Simulation summary

Compound; Symmetry; Functional; Result
Cs3RbF4; I4/mmm; DFT-r2SCAN; "cell volume V 417.1 Å³; number of formula units Z 2"
lithium aluminium oxide (LiAlO2); I4_1/amd, No. 141; MACE-MPA-0+D3(BJ) (machine-learned potential); cell volume V (Z = 4) 125.1 Å³
thallous selenite (Tl2SeO3); Cm, No. 8; r2SCAN+rVV10; "cell volume V 469.7 Å³; number of formula units Z 4; volume per atom 19.57 Å³"
Ag3Zn; P6_3/mmc, No. 194; DFT-PBEsol; "cell volume V 127.5 Å³; number of formula units Z 2"
PbTi2; Cmcm, No. 63; SG4; "cell volume V 223.1 Å³; number of formula units Z 4"
Br2FLa; P6_3/mmc, No. 194; PET-MAD-S 1.6+D3(BJ) (machine-learned potential); "cell volume V 213.0 Å³; number of formula units Z 2; volume per atom 26.63 Å³"
cubic CsPbF3; Pm-3m; CHGNet 0.3.0 (machine-learned potential); "cell volume V 118.5 Å³; number of formula units Z 1; volume per atom 23.70 Å³"
germanium monophosphide (GeP); R-3m, No. 166; r2SCAN+D3(BJ); cell volume V (hexagonal axes, Z = 6) 259.3 Å³
AlAu6La2; P-3m1, No. 164; DFT-r2SCAN; cell volume V (9 atoms) 194.8 Å³
Br2FrH; C2/m, No. 12; DFT-r2SCAN; "cell volume V (8 atoms) 272.9 Å³; volume per atom 34.11 Å³"
CrIr2; C2/m; DFT-r2SCAN; cell volume V (12 atoms) 159.3 Å³
Al4LaMg; P6/mmm, No. 191; DFT-r2SCAN; cell volume V (6 atoms) 127.7 Å³
monoclinic AlNbO4; C2/m; DFT-PBEsol; "cell volume V 282.3 Å³; number of formula units Z 4"
HfMo3Nb2; Amm2, No. 38; DFT-r2SCAN; cell volume V (Z = 2) 206.5 Å³
Al2Mg2MnS6; C2/m, No. 12; BEEF-vdW; cell volume V (22 atoms) 402.3 Å³
Hg2Zn3S4Se; Imm2; Stillinger-Weber (force field); "cell volume V 447.8 Å³; number of atoms in the cell 20"